First-principles data

EuNb2V2O11 [R-3m]
functional: r²SCAN
resistivity times mean free path along worst axis: 280 ×10⁻¹⁶ Ω m²
spin polarisation of current: 46 %

SbSn₂Te₃Y₆ [C2/m]
functional: r2SCAN+rVV10
resistivity times mean free path along worst axis: 46.6 ×10⁻¹⁶ Ω m²

La2Cu3Zn4Ga [P-4m2]
functional: r²SCAN
resistivity times mean free path along worst axis: 33.6 ×10⁻¹⁶ Ω m²

Mo2Pd3Pt2 [C2/m]
functional: r²SCAN
resistivity times mean free path along worst axis: 14.8 ×10⁻¹⁶ Ω m²